Calculations on La₈Ge₃AsTe₄ in R-3m with r2SCAN+rVV10 yield a real part of the dielectric function at 633 nm of 6.7 and an imaginary part of the relative permittivity at 633 nm of 6.8.

With DFT (r2SCAN), we obtain for TiNb₅ in Cmmm a real part of the dielectric function at 633 nm of -4.2 and an imaginary part of the relative permittivity at 633 nm of 15.

Calculations on CaPtBi in P6₃mc with DFT (r2SCAN) yield a real part of the dielectric function at 633 nm of 3.1 and an imaginary part of the relative permittivity at 633 nm of 8.5.

Calculations on Gd2Co7 in R-3m with DFT (r2SCAN) yield a real part of the dielectric function at 633 nm of -1.3 and an imaginary part of the relative permittivity at 633 nm of 25.